Calculated properties

IrSb$_{2}$ (No. 14) by HSE06 hybrid DFT => lattice thermal conductivity along a at 300 K by the Boltzmann equation in HSE06 21.31 W/(m K), lattice thermal conductivity along b at 300 K by the Boltzmann equation in HSE06 22.91 W/(m K), lattice thermal conductivity along c at 300 K by the Boltzmann equation in HSE06 23.31 W/(m K), free path beyond which half of the heat is carried at 300 K by the Boltzmann equation in HSE06 117.5 nm, mean lattice thermal conductivity with one isotope of each element at 300 K by the Boltzmann equation in HSE06 22.24 W/(m K), share of the heat-carrying phonons' scattering that is by four-phonon collisions at 300 K by the Boltzmann equation in HSE06 3.2 %
chalcopyrite magnesium silicon arsenide by HSE06 hybrid DFT => lattice thermal conductivity along a at 300 K by the Boltzmann equation in HSE06 19.93 W/(m K), lattice thermal conductivity along b at 300 K by the Boltzmann equation in HSE06 19.93 W/(m K), lattice thermal conductivity along c at 300 K by the Boltzmann equation in HSE06 19.91 W/(m K), free path beyond which half of the heat is carried at 300 K by the Boltzmann equation in HSE06 227.3 nm, mean lattice thermal conductivity with one isotope of each element at 300 K by the Boltzmann equation in HSE06 20.16 W/(m K), share of the heat-carrying phonons' scattering that is by four-phonon collisions at 300 K by the Boltzmann equation in HSE06 11.0 %
GeSe$_{2}$O$_{6}$ (No. 14) by HSE06 hybrid DFT => lattice thermal conductivity along a at 300 K by the Boltzmann equation in HSE06 13.19 W/(m K), lattice thermal conductivity along b at 300 K by the Boltzmann equation in HSE06 6.54 W/(m K), lattice thermal conductivity along c at 300 K by the Boltzmann equation in HSE06 9.98 W/(m K), free path beyond which half of the heat is carried at 300 K by the Boltzmann equation in HSE06 57.5 nm, mean lattice thermal conductivity with one isotope of each element at 300 K by the Boltzmann equation in HSE06 9.63 W/(m K), share of the heat-carrying phonons' scattering that is by four-phonon collisions at 300 K by the Boltzmann equation in HSE06 7.9 %
Fe-langasite NbFe$_{3}$Ba$_{3}$Si$_{2}$O$_{14}$ by HSE06 hybrid DFT (remark: without scattering by spins) => lattice thermal conductivity along a at 300 K by the Boltzmann equation in HSE06 1.81 W/(m K), lattice thermal conductivity along b at 300 K by the Boltzmann equation in HSE06 1.81 W/(m K), lattice thermal conductivity along c at 300 K by the Boltzmann equation in HSE06 2.89 W/(m K), mean lattice thermal conductivity with one isotope of each element at 300 K by the Boltzmann equation in HSE06 2.19 W/(m K), lattice thermal conductivity in its best direction at 300 K by the Boltzmann equation in HSE06 2.89 W/(m K)
GaCrSbO6 (P42nm) by HSE06 hybrid DFT (remark: without scattering by spins) => lattice thermal conductivity along a at 300 K by the Boltzmann equation in HSE06 14.61 W/(m K), lattice thermal conductivity along b at 300 K by the Boltzmann equation in HSE06 14.61 W/(m K), lattice thermal conductivity along c at 300 K by the Boltzmann equation in HSE06 15.16 W/(m K), mean lattice thermal conductivity with one isotope of each element at 300 K by the Boltzmann equation in HSE06 14.91 W/(m K), lattice thermal conductivity in its best direction at 300 K by the Boltzmann equation in HSE06 15.16 W/(m K)
Sr2CuO3 (Immm) by HSE06 hybrid DFT (remark: without scattering by spins) => lattice thermal conductivity along a at 300 K by the Boltzmann equation in HSE06 6.93 W/(m K), lattice thermal conductivity along b at 300 K by the Boltzmann equation in HSE06 9.60 W/(m K), lattice thermal conductivity along c at 300 K by the Boltzmann equation in HSE06 8.22 W/(m K), mean lattice thermal conductivity with one isotope of each element at 300 K by the Boltzmann equation in HSE06 8.29 W/(m K), lattice thermal conductivity in its best direction at 300 K by the Boltzmann equation in HSE06 9.60 W/(m K)